Computed values

| crystal | symmetry | case | theory | remark | result | experiment |
|---|---|---|---|---|---|---|
| SrMg4Ni | Pmma | - | r²SCAN | - | ε_2^inter(0.5 eV) 92; ε_2^inter(0.75 eV) 52; ε_2^inter(1 eV) 29; ε_2^inter(1.25 eV) 17; ε_2^inter(1.5 eV) 16; ε_2^inter(2 eV) 18 | - |
| In2V2O7 | C2/m | start: r²SCAN | spin-polarised G0W0 from r2SCAN (with r2SCAN+U's spin-orbit coupling added) | - | conduction band edge spin splitting (r2SCAN+G0W0 with SOC) 0.45 eV; r2SCAN+G0W0+SOC separation between the conduction band edge and the lowest unoccupied d state 0.00 eV | - |
| Cs2KAmCl6 | Fm-3m, cubic | - | r2SCAN+rVV10 | - | E_above_hull 30 meV/atom; atomization energy per atom 3.67 eV atom⁻¹; mass per unit volume 3.59 g/cm³; ΔH_f (incl. SOC) -2.390 eV atom⁻¹ | - |
| C5H8FNO2 | P212121 | - | r2SCAN+rVV10 | - | slope of E_g versus pressure 44.6 meV/GPa; computed hydrostatic deformation potential of the gap (dE_g/dlnV) -1.01 eV; computed V(∂E_g^dir/∂V) -1.01 eV; bulk modulus under hydrostatic loading 22.6 GPa | - |
| Mg3YLu2Ir2Au | Amm2, orthorhombic | - | PBEsol | - | formation energy from the elements -0.6 eV atom⁻¹ | - |
| CuAlSSe | I2_12_12_1, orthorhombic | under biaxial strain of +2% in the (010) plane | PBEsol | doubtful: it relaxed to a cell whose proportions differ from the given one's by over 8% | strain energy 4.279 meV/atom; mean biaxial stress (tension positive) 1.752 GPa | - |
| Ca3Zr2O7 | Cmcm, orthorhombic | p-type carriers | HSE06 + spin-orbit coupling | - | thermoelectric power at 900 K and a carrier density of 1e+18 cm⁻³ 820 uV/K; thermoelectric power at 900 K and a carrier density of 1e+19 cm⁻³ 622 uV/K; thermoelectric power at 900 K and a carrier density of 1e+20 cm⁻³ 424 uV/K; thermoelectric power at 900 K and a carrier density of 1e+21 cm⁻³ 233 uV/K | - |
| CsNCl | P2_1/c, monoclinic | - | r2SCAN+rVV10 | - | electron effective mass along c 6.1 m_e; electron mass parallel to the b-axis 23 m_e | - |
| Zr4PdSi(110) surface | P4/mcc, tetragonal | - | r²SCAN | - | WF 3.4 eV | - |
| RbCdAuS2 | Pcca, orthorhombic | - | r2SCAN+rVV10 | - | average second-order on-site IFC of Rb atoms 26 N/m; average second-order on-site IFC of Cd atoms 86 N/m; average second-order on-site IFC of Au atoms 122 N/m; average second-order on-site IFC of S atoms 119 N/m | - |
| CdBr2·2H2O | C2/m | - | HSE06 | - | computed E_gap 4.3 eV | - |
| SrPtF6 | Fm-3m, cubic | under biaxial strain of +4.5% in the (001) plane | DSH | - | computed direct gap E_g,dir 9.273 eV | - |
| Ti3Ru3C4 | P3m1, trigonal | - | MACE-MPA-0 (machine-learned potential) | doubtful: it relaxed to a cell whose proportions differ from the given one's by over 8% | mean atomic volume 12 Å³/atom | - |
| AuGaS2 | Cc, monoclinic | evaluated at temperature T = 300 K | r²SCAN | - | lattice thermal conductivity κ_L of an individual 100 nm crystallite along the a axis 2.1 W/(m·K); intragrain lattice thermal conductivity along b for a grain size of 100 nm 1.0 W/(m·K); phonon thermal conductivity in the c direction inside one 100 nm grain 1.5 W/(m·K) | - |
| Rh2PdZn3 | P4/mmm, tetragonal | P = 12 GPa | PET-OMAD-S (machine-learned potential) | - | lowest q = 0 optical phonon frequency ν_opt (minus sign if imaginary) 119.7 cm-1 | - |
| Sc3Au2Zn9 | Immm, orthorhombic | - | r²SCAN | - | electronic DOS at the Fermi energy 0.49 per eV per atom | - |
| CdTe | - | Au migration by the interstitial mechanism, zinc-blende, charge +1 | r²SCAN | this method missed its lab check | 3D migration barrier 0.49 eV | - |
| Rb2Np3IrO12 | P1, triclinic | - | r2SCAN+U | - | E_above_hull 63 meV/atom; mass per unit volume 6.61 g/cm³ | - |
| Mg2PdF8 | C2/m | - | r²SCAN | - | elastic constant C11 136 GPa; elastic constant C12 34.7 GPa; elastic constant C13 51.7 GPa; elastic constant C22 176 GPa; elastic constant C23 45.1 GPa; elastic constant C33 134 GPa | - |
| rutile tin dioxide | P4_2/mnm, tetragonal | under biaxial strain of -1% in the (100) plane | LC-ωPBE | - | computed E_gap 8.6 eV | unstrained SnO2 (rutile, P42/mnm): band gap 3.6 eV (direct, low temperature) |
| YAgO2 | P6_3/mmc, hexagonal | evaluated at temperature T = 300 K | r²SCAN | - | phonon frequency below which 50% of the heat is carried for a grain size of 100 nm 96 cm-1; phonon frequency below which 90% of the heat is carried for a grain size of 100 nm 226 cm-1 | - |
| MgZnSe2 | Pmn21 | electrons | HSE06 + spin-orbit coupling | - | maximum power factor per unit relaxation time (PF/τ) at 300 K 1.7 ×10¹⁰ W/(m K² s); maximum power factor per unit relaxation time (PF/τ) at 600 K 4.6 ×10¹⁰ W/(m K² s); maximum power factor per unit relaxation time (PF/τ) at 900 K 8.3 ×10¹⁰ W/(m K² s) | - |
| Y2Pt4CuSb3 | P-4m2, tetragonal | - | r²SCAN | - | Sb 5s orbital occupancy per atom 1.5; occupied Sb 5s band center relative to the Fermi level -10.80 eV; Sb 5p orbital occupancy per atom 3.5; occupied Sb 5p band center relative to the Fermi level -4.52 eV | - |
| RbSrRuO3 | C2/m, monoclinic | - | r²SCAN | - | formation energy from the elements -1.9 eV atom⁻¹ | - |
| ScIr3Si7 | R-3c, rhombohedral | - | HSE06 + spin-orbit coupling | - | intrinsic σ/τ along the a axis at 300 K 3.2 ×10¹⁸ per Ω m s; intrinsic σ/τ along the a axis at 600 K 5.5 ×10¹⁸ per Ω m s; intrinsic σ/τ along the a axis at 900 K 8.4 ×10¹⁸ per Ω m s; undoped electrical conductivity over relaxation time along the c axis at 300 K 2.9 ×10¹⁸ per Ω m s; undoped electrical conductivity over relaxation time along the c axis at 600 K 4.7 ×10¹⁸ per Ω m s; undoped electrical conductivity over relaxation time along the c axis at 900 K 6.7 ×10¹⁸ per Ω m s | - |
| Pd16B3(310) surface | C2/c, monoclinic | - | RPBE | - | γ_surf 1.1 J m⁻² | - |
| ScMn2(010) surface | Cmcm, orthorhombic | top layer Mn, then 2 Sc | r²SCAN | - | γ_surf 1.7 J m⁻² | - |
| Ba2MgBi2 | Ibam, orthorhombic | - | HSE06 | - | computed E_g^dir 1.06 eV; bandgap calculated with spin–orbit coupling (SOC) 0.50 eV; computed lowest direct energy gap with spin–orbit effects 0.72 eV | - |
| CoTa3S6 | P6322 | - | r²SCAN | - | formation energy from the elements -1.2 eV atom⁻¹ | - |
| Sc2HfRh2 | P-3m1, trigonal | - | MACE-MPA-0 (machine-learned potential) | - | lowest q = 0 optical phonon frequency ν_opt (minus sign if imaginary) 109.2 cm-1 | - |
| AgPtAsO6 | P-31c | - | r²SCAN | - | average second-order on-site IFC of Ag atoms 146 N/m; average second-order on-site IFC of Pt atoms 711 N/m; average second-order on-site IFC of As atoms 403 N/m; average second-order on-site IFC of O atoms 231 N/m | - |
| DyVO4 | I41/amd | at 300 K | r²SCAN | - | phonon frequency below which 50% of the heat is carried for a grain size of 100 nm 77 cm-1; phonon frequency below which 90% of the heat is carried for a grain size of 100 nm 286 cm-1 | - |